Calculated properties

In8Ga3 in C2/m | DFT-r2SCAN | cohesive energy: 2.47 eV/atom | states at Fermi level: 0.41 per eV per atom | unenhanced Sommerfeld coefficient: 10.7 mJ/(mol K²) | density: 6.76 g/cm³
triclinic In5Ga7 in P1, triclinic | DFT-r2SCAN | cohesive energy: 2.60 eV/atom | states at Fermi level: 0.35 per eV per atom | unenhanced Sommerfeld coefficient: 9.8 mJ/(mol K²) | density: 6.64 g/cm³
Ag2In8Sn in P-1 | DFT-r2SCAN | cohesive energy: 2.55 eV/atom | states at Fermi level: 0.42 per eV per atom | unenhanced Sommerfeld coefficient: 10.9 mJ/(mol K²) | density: 7.53 g/cm³ | formation energy with spin-orbit coupling: 0.014 eV/atom
rhombohedral Li3CeU3Se8 in R-3m, rhombohedral | r²SCAN+rVV10 | cohesive energy: 4.86 eV/atom | states at Fermi level: 0.38 per eV per atom | unenhanced Sommerfeld coefficient: 13.5 mJ/(mol K²) | density: 6.49 g/cm³ | formation energy with spin-orbit coupling: -1.592 eV/atom
monoclinic In2Ga2Sn in C2/m, monoclinic | DFT-r2SCAN | cohesive energy: 2.68 eV/atom | states at Fermi level: 0.37 per eV per atom | unenhanced Sommerfeld coefficient: 4.40 mJ/(mol K²) | density: 6.71 g/cm³ | formation energy with spin-orbit coupling: 0.067 eV/atom
trigonal In6GaSn2 in P-3m1, trigonal | DFT-r2SCAN | cohesive energy: 2.53 eV/atom | states at Fermi level: 0.56 per eV per atom | unenhanced Sommerfeld coefficient: 11.88 mJ/(mol K²) | density: 6.96 g/cm³ | formation energy with spin-orbit coupling: 0.112 eV/atom
Sr2In17 in R-3m | DFT-r2SCAN | cohesive energy: 2.52 eV/atom | states at Fermi level: 0.38 per eV per atom | unenhanced Sommerfeld coefficient: 16.9 mJ/(mol K²) | density: 6.71 g/cm³
tetragonal AgIn5 in P4/mmm, tetragonal | DFT-r2SCAN | cohesive energy: 2.47 eV/atom | states at Fermi level: 0.46 per eV per atom | unenhanced Sommerfeld coefficient: 6.42 mJ/(mol K²) | density: 7.77 g/cm³
tetragonal In8Sb in I4/mmm, tetragonal | DFT-r2SCAN | cohesive energy: 2.39 eV/atom | states at Fermi level: 0.46 per eV per atom | unenhanced Sommerfeld coefficient: 9.81 mJ/(mol K²) | density: 7.13 g/cm³ | formation energy with spin-orbit coupling: 0.025 eV/atom
Na4PaNp3N8 in R-3m | DFT-r2SCAN | cohesive energy: 5.08 eV/atom | states at Fermi level: 0.15 per eV per atom | unenhanced Sommerfeld coefficient: 5.6 mJ/(mol K²) | density: 7.94 g/cm³ | formation energy with spin-orbit coupling: -1.230 eV/atom
trigonal WI6 in P-31m, trigonal | r²SCAN+rVV10 | cohesive energy: 2.54 eV/atom | states at Fermi level: 0.06 per eV per atom | unenhanced Sommerfeld coefficient: 1.05 mJ/(mol K²) | density: 6.16 g/cm³ | formation energy with spin-orbit coupling: -0.097 eV/atom
cubic Cr3AlC in Pm-3m, cubic | DFT-r2SCAN | cohesive energy: 4.36 eV/atom | states at Fermi level: 0.39 per eV per atom | unenhanced Sommerfeld coefficient: 4.60 mJ/(mol K²) | density: 5.28 g/cm³